DFT results

According to r²SCAN+rVV10, DyBa2TlS5 (Cmc2_1, no. 36) has a mean electron effective mass of 0.27 m_e.
At the DFT-PBEsol level, silver metasilicate (P2_12_12_1, no. 19) (+1.5% biaxial strain in the (001) plane) shows a mean electron effective mass of 0.58 m_e.
According to DFT-r2SCAN, CuAgCa2F8 (P-1, no. 2) has a mean electron effective mass of 18.00 m_e.
According to DFT-r2SCAN, TiEuSiO5 (C2/c, no. 15) has a mean electron effective mass of 3.60 m_e.
According to r²SCAN+rVV10, C6H9NO5S (P2_1, no. 4) has a mean electron effective mass of 3.40 m_e.
At the DFT-PBEsol level, Cs2AsOF5 (I4mm, no. 107) shows a mean electron effective mass of 0.86 m_e.
According to DFT-r2SCAN, K3TlSe2O8 (P-3m1, no. 164) has a mean electron effective mass of 0.57 m_e.
According to LAK, RuLa2SrO6 (R-3, no. 148) (remark: doubtful) has a mean electron effective mass of 2.77 m_e.
At the r²SCAN+rVV10 level, NpHgSrBr6 (P312, no. 149) shows a mean electron effective mass of 13.00 m_e.
At the r²SCAN+rVV10 level, C6H7K2NO9S (P-1, no. 2) shows a mean electron effective mass of 15.00 m_e.
According to r²SCAN+D3(BJ)-ATM, Lu2MgSiO6 (R-3, no. 148) has a mean electron effective mass of 0.43 m_e.
At the DFT-r2SCAN level, VPaBa2O6 (Fm-3m, no. 225) shows a mean electron effective mass of 2.00 m_e.